Calculated properties

- Ti2TaHfO8 (space group C2/m, no. 12): r²SCAN conventional cell volume (Z = 2) 273.3 Å³
- VCuO3 (space group R3c, no. 161): r2SCAN+U conventional cell volume (hexagonal axes) 294.0 Å³, number of formula units Z 6
- SnBi3Se6 (space group P21/m, no. 11): r2SCAN+rVV10 conventional cell volume (20 atoms) 583.0 Å³
- Cd2STe (space group P3m1): r²SCAN conventional cell volume (4 atoms) 120.4 Å³
- ZnNiAsBr (space group R-3m, no. 166): r2SCAN+rVV10 conventional cell volume (hexagonal axes, 24 atoms) 464.9 Å³
- InHf2P (space group R3m, no. 160): r²SCAN conventional cell volume (hexagonal axes) 247.4 Å³, number of atoms in the cell 12
- IrSr2O4 (space group I4/mmm, no. 139): SevenNet-0 (machine-learned potential) conventional cell volume 199.9 Å³, number of formula units Z 2, volume per atom 14.28 Å³
- InN (space group P63/mmc, no. 194): rev-vdW-DF2 conventional cell volume (4 atoms) 52.86 Å³, volume per atom 13.22 Å³
- rhombohedral TiBaO3 (space group R3m, no. 160): PET-OMat-S (machine-learned potential) conventional cell volume (hexagonal axes) 203.5 Å³, number of formula units Z 3, volume per atom 13.56 Å³
- SnGeSi2O8 (space group P1): PET-OMat-S (machine-learned potential) conventional cell volume (12 atoms) 211.5 Å³
- Mn3P (space group P6322): rMS-RPBEl (remark: not the ground state) conventional cell volume (Z = 2) 106.7 Å³
- Ni2CoIrSi4 (space group Pm, no. 6): PBEsol conventional cell volume 98.94 Å³, number of formula units Z 1